DFT results

With r2SCAN meta-GGA, we obtain for orthorhombic RhSc3C4 (Immm) (remark: has imaginary modes) a maximum imaginary frequency in the phonon spectrum (given as negative) of -121 cm⁻¹ and a phonon cutoff frequency of 1111 cm⁻¹.

With optB88-vdW, we obtain for HfTa2NiSi4 (Pmm2) (at 3 GPa) a DOS near E_F (about ±0.2 eV) of 0.350 states/eV per atom.

Calculations on NdIr4B4 (P42/n) with r2SCAN meta-GGA yield a C11 of 338 GPa, a C12 of 184 GPa, a C13 of 192 GPa, a C33 of 421 GPa, a C44 of 88.6 GPa and a C66 of 93.6 GPa.

With r2SCAN meta-GGA, we obtain for trigonal CoLaPoO6 (P312) (+3% isotropic strain within the (0001) plane) a lowest optical-branch frequency at the BZ center (negative for an imaginary mode) of 113.1 cm⁻¹, an average ε_∞ of 6.397 and a directionally averaged long-wavelength refractive index of 2.529.